Within r2SCAN+SOC, Zr2N (I41/amd, No. 141) (+4.5% biaxial strain parallel to (001), zero out-of-plane strain) is found to have a density of electronic states g(E) within roughly 0.2 eV on either side of the Fermi level of 0.493 states/eV per atom, a total energy per atom referenced to zero strain of 78.88 meV atom⁻¹ and an average in-plane normal stress (+ tensile, − compressive) of 15.09 GPa.